SnAlSbO6 (No. 163), Si_Sb center by r2SCAN with HSE06 band edges (remark: further charges may be stable) => transition level above valence band (0/-1) 1.68 eV, transition level below conduction band (0/-1) 1.88 eV
Mg2Cd2ZnSe5 (R3m) by DFT (r2SCAN) => volume 21.2 Å³ per atom
CsCl-type TbZn(111)/cubic CoSi2(111) interface by r2SCAN+rVV10 => work of separation 2.97 J/m², shortest distance across 2.39 Å, contact potential -1.44 eV
NiCo3P4O16 (No. 6) by r2SCAN+U => elastic constant (C46) 2.6 GPa
LaPd2Si2 (I4/mmm) by DFT (r2SCAN) => shear modulus 58.6 GPa, Young's modulus 153 GPa, Poisson ratio 0.30, density 7.41 g/cm³, hydrostatic bulk modulus 128 GPa, universal anisotropy index 0.23
titanium(III) oxyfluoride (TiOF) (No. 123) by r2SCAN+D4 => width of the clear window above the lowest plasmon 2.01 eV, width of the hyperbolic range of photon energy 0.70 eV, chroma C* 31, lightness L* 75, redness a* 3, yellowness b* 31
InSbSe (No. 6) by optB86b-vdW => volume 33.3 Å³ per atom
K2SnI2Br2 (C2/m) by r2SCAN+rVV10 => nearest neighbours (Sn–Br) 2.91 Å, nearest neighbours (K–Br) 3.17 Å, nearest neighbours (Sn–I) 3.21 Å